Simulation summary

orthorhombic IrInGa2 (No. 63) was studied in r2SCAN meta-GGA, where its principal component of the electric field gradient at the indium site equals -24.2 ×10²¹ V/m², its In-site field-gradient asymmetry parameter equals 0.88, its In quadrupolar coupling magnitude equals 451 MHz, its In NQR frequency ν_NQR (highest line) equals 70.3 MHz, its principal component of the electric field gradient at the gallium site equals 5.54 ×10²¹ V/m² and its Ga-site field-gradient asymmetry parameter equals 0.88.
orthorhombic NiVO4 (No. 74) was studied in r2SCAN+U, where its principal component of the electric field gradient at the nickel site equals -2.53 ×10²¹ V/m², its Ni-site field-gradient asymmetry parameter equals 0.91, its Ni quadrupolar coupling magnitude equals 9.92 MHz, its Ni NQR frequency ν_NQR (highest line) equals 5.60 MHz, its principal component of the electric field gradient at the vanadium site equals 3.74 ×10²¹ V/m² and its V-site field-gradient asymmetry parameter equals 0.03.
trigonal CsCaBiI6 (No. 149) was studied in r2SCAN+rVV10, where its principal component of the electric field gradient at the iodine site equals 32.8 ×10²¹ V/m², its I-site field-gradient asymmetry parameter equals 0.41, its I quadrupolar coupling magnitude equals 545 MHz and its I NQR frequency ν_NQR (highest line) equals 158 MHz.
Within r2SCAN+rVV10, tetragonal Ag2CuSbTe4 (No. 121) is found to have a principal component of the electric field gradient at the antimony site of -0.24 ×10²¹ V/m², a Sb-site field-gradient asymmetry parameter of 0.00, a Sb quadrupolar coupling magnitude of 3.19 MHz, a Sb NQR frequency ν_NQR (highest line) of 0.958 MHz, a principal component of the electric field gradient at the tellurium site of 55.9 ×10²¹ V/m² and a Te-site field-gradient asymmetry parameter of 0.17.
hexagonal Zr2Mn3Ge (No. 194) was studied in r2SCAN meta-GGA, where its principal component of the electric field gradient at the zirconium site equals -5.04 ×10²¹ V/m², its Zr-site field-gradient asymmetry parameter equals 0.23, its Zr quadrupolar coupling magnitude equals 21.5 MHz, its Zr NQR frequency ν_NQR (highest line) equals 6.37 MHz, its principal component of the electric field gradient at the manganese site equals -2.84 ×10²¹ V/m² and its Mn-site field-gradient asymmetry parameter equals 0.59.
monoclinic NaNi(SO4)F·2H2O (No. 11) was studied in r2SCAN+U, where its principal component of the electric field gradient at the sodium site equals -1.10 ×10²¹ V/m², its Na-site field-gradient asymmetry parameter equals 0.30, its Na quadrupolar coupling magnitude equals 2.77 MHz, its Na NQR frequency ν_NQR (highest line) equals 1.41 MHz, its principal component of the electric field gradient at the nickel site equals 1.75 ×10²¹ V/m² and its Ni-site field-gradient asymmetry parameter equals 0.40.
tetragonal Ta3W2Ir (No. 123) was studied in r2SCAN meta-GGA, where its principal component of the electric field gradient at the tungsten site equals 7.07 ×10²¹ V/m² and its W-site field-gradient asymmetry parameter equals 0.00.
Within r2SCAN+rVV10, monoclinic LiTlHgTe2 (No. 12) is found to have a principal component of the electric field gradient at the lithium site of 0.068 ×10²¹ V/m², a Li-site field-gradient asymmetry parameter of 0.49, a Li quadrupolar coupling magnitude of 0.066 MHz, a Li NQR frequency ν_NQR (highest line) of 0.034 MHz and a principal component of the electric field gradient at the thallium site of 16.9 ×10²¹ V/m².
Within r2SCAN meta-GGA, BaAg(CO3)2 (C2/c) is found to have a principal component of the electric field gradient at the carbon site of 2.84 ×10²¹ V/m² and a C-site field-gradient asymmetry parameter of 0.32.
Within r2SCAN meta-GGA, monoclinic Hf2TiNi2Pd2As4 (No. 6) is found to have a principal component of the electric field gradient at the titanium site of -2.24 ×10²¹ V/m², a Ti-site field-gradient asymmetry parameter of 0.56, a Ti quadrupolar coupling magnitude of 13.4 MHz and a Ti NQR frequency ν_NQR (highest line) of 2.77 MHz.
LiYCl4 (I41/a) was studied in r2SCAN meta-GGA, where its principal component of the electric field gradient at the lithium site equals 0.095 ×10²¹ V/m², its Li-site field-gradient asymmetry parameter equals 0.00, its Li quadrupolar coupling magnitude equals 0.092 MHz, its Li NQR frequency ν_NQR (highest line) equals 0.046 MHz, its principal component of the electric field gradient at the yttrium site equals 0.27 ×10²¹ V/m² and its Y-site field-gradient asymmetry parameter equals 0.00.
triclinic Li2PbSnCl8 (No. 2) was studied in r2SCAN+rVV10, where its principal component of the electric field gradient at the lithium site equals 0.082 ×10²¹ V/m², its Li-site field-gradient asymmetry parameter equals 0.64, its Li quadrupolar coupling magnitude equals 0.079 MHz, its Li NQR frequency ν_NQR (highest line) equals 0.042 MHz, its principal component of the electric field gradient at the lead site equals 22.1 ×10²¹ V/m² and its Pb-site field-gradient asymmetry parameter equals 0.98.
monoclinic Ba2Pd6CuSb (No. 12) was studied in r2SCAN meta-GGA, where its principal component of the electric field gradient at the barium site equals 1.79 ×10²¹ V/m², its Ba-site field-gradient asymmetry parameter equals 0.33, its Ba quadrupolar coupling magnitude equals 10.2 MHz, its Ba NQR frequency ν_NQR (highest line) equals 5.19 MHz, its principal component of the electric field gradient at the copper site equals -5.65 ×10²¹ V/m² and its Cu-site field-gradient asymmetry parameter equals 0.29.
Within r2SCAN+U, monoclinic Cr2O(PO4) (No. 15) is found to have a principal component of the electric field gradient at the phosphorus site of 2.41 ×10²¹ V/m² and a P-site field-gradient asymmetry parameter of 0.67.
Within r2SCAN+rVV10, tetragonal Fr5CuO2Te (No. 123) is found to have a principal component of the electric field gradient at the copper site of -10.8 ×10²¹ V/m², a Cu-site field-gradient asymmetry parameter of 0.00, a Cu quadrupolar coupling magnitude of 57.6 MHz, a Cu NQR frequency ν_NQR (highest line) of 28.8 MHz, a principal component of the electric field gradient at the oxygen site of 5.68 ×10²¹ V/m² and an O-site field-gradient asymmetry parameter of 0.00.
Within r2SCAN meta-GGA, hexagonal Ca3IrN3 (No. 176) is found to have a principal component of the electric field gradient at the calcium site of 5.54 ×10²¹ V/m², a Ca-site field-gradient asymmetry parameter of 0.62, a Ca quadrupolar coupling magnitude of 5.47 MHz, a Ca NQR frequency ν_NQR (highest line) of 1.12 MHz, a principal component of the electric field gradient at the nitrogen site of -4.79 ×10²¹ V/m² and a N-site field-gradient asymmetry parameter of 0.17.